At the r2SCAN level, BaLaNi2N2 (space group Pmn21) shows a volume of the conventional unit cell (12 atoms) of 218.3 Å³.

At the r2SCAN level, Ta2TiMoP4 (space group Pmm2) shows a volume of the conventional unit cell of 122.6 Å³, a number of atoms in the cell of 8 and a volume per atom of 15.33 Å³.

According to HSE06, YScPdCu (space group F-43m) has a volume of the conventional unit cell (16 atoms) of 313.4 Å³.

At the r2SCAN+rVV10 level, BiAuBa2 (space group #225) shows a volume of the conventional unit cell (16 atoms) of 567.4 Å³ and a volume per atom of 35.46 Å³.

At the HSE06 level, LaCo2Ge2 (space group I4/mmm) shows a volume of the conventional unit cell (10 atoms) of 167.5 Å³.

According to WC, Sn2La4Ca2ON (space group #139) has a volume of the conventional unit cell of 493.9 Å³, a number of formula units Z of 2 and a volume per atom of 24.69 Å³.

According to PBE, AgCuAl2 (space group R3m) has a volume of the conventional unit cell (hexagonal axes, 12 atoms) of 187.1 Å³.

At the rev-vdW-DF2 level, Cu2Ni3Ba (space group #191) shows a volume of the conventional unit cell (6 atoms) of 92.58 Å³.

According to r2SCAN, WTi2Hf3 (space group #65) has a volume of the conventional unit cell (12 atoms) of 234.4 Å³ and a volume per atom of 19.53 Å³.

According to r2SCAN, H6O2TeCl6 (space group #148) has a volume of the conventional unit cell (hexagonal axes) of 810.9 Å³ and a number of formula units Z of 3.

At the r2SCAN level, In3Ag2PdY3 (space group #187) shows a volume of the conventional unit cell of 207.6 Å³ and a number of atoms in the cell of 9.

At the HSE06 level, AlZn3 (space group #221) shows a volume of the conventional unit cell (Z = 1) of 62.64 Å³ and a volume per atom of 15.66 Å³.